The $\mathrm{N_{O}}$ defect in gallium aluminum oxide (GaAl$_7$O$_{12}$) in R$\bar{3}$ (Wyckoff site 18f, x = 0.0, y = 0.16, z = 0.25) was studied in HSE06 hybrid DFT, where its ZPL energy for electron capture by the 0 charge state equals 4.63 eV, its relaxation energy E$_{rel}$ (electron capture, initial charge 0) equals 1.58 eV, its mean phonon energy ħω for electron capture at q = 0 equals 77 meV, its S (Huang–Rhys, lower bound) for e⁻ capture at q = 0 equals 20.5, its classical energy barrier to non-radiative electron capture by the defect in charge state 0 equals 1.47 eV and its emission maximum assuming radiative electron capture by a center of charge 0 equals 3.05 eV. The $\mathrm{F_{O}}$ defect in C$_8$H$_{12}$Br$_2$O$_4$ in P2$_1$/c (Wyck. 4e, frac. coords [0.45, 0.14, 0.26]) was studied in r2SCAN+rVV10 with HSE06 band edges, where its ZPL energy for electron capture by the +1 charge state equals 3.37 eV, its relaxation energy E$_{rel}$ (electron capture, initial charge +1) equals 0.97 eV, its mean phonon energy ħω for electron capture at q = +1 equals 111 meV, its classical energy barrier to non-radiative electron capture by the defect in charge state +1 equals 1.50 eV, its emission maximum assuming radiative electron capture by a center of charge +1 equals 2.41 eV and its free-to-bound emission linewidth at 300 K (electron capture in charge state +1) equals 0.78 eV.